Simulation summary

revTPSS gives Zr2ZnIn [Cmmm] a conventional cell volume (Z = 2) of 156.9 Å³ and a volume per atom of 19.61 Å³.

revTPSS gives Na₂O (disodium oxide) [Fm3̄m] a conventional cell volume of 171.8 Å³ and a number of atoms in the cell of 12.

rigid-ion Morse (force field) predicts that BaSrZrTiO6 [Pmm2] (remark: doubtful) has a conventional cell volume (10 atoms) of 134.9 Å³.

DFT (PBEsol) gives LiCa₂Ag₂ [Immm] a conventional cell volume (Z = 2) of 239.9 Å³ and a volume per atom of 23.99 Å³.

r2SCAN meta-GGA gives LaGaN₂ [I4̄2d] a conventional cell volume (Z = 4) of 232.2 Å³.

r2SCAN meta-GGA predicts that WMo2Rh6Zn [Amm2] has a conventional cell volume of 283.6 Å³, a number of atoms in the cell of 20 and a volume per atom of 14.18 Å³.

r2SCAN meta-GGA predicts that Pb₅Ir₃O₁₄ [R3̄m] has a conventional cell volume (hexagonal axes, 66 atoms) of 861.3 Å³.

HSE06 hybrid DFT gives Sn₄Ge₄SeSTe₆ [P1̄] a conventional cell volume of 446.6 Å³ and a number of formula units Z of 1.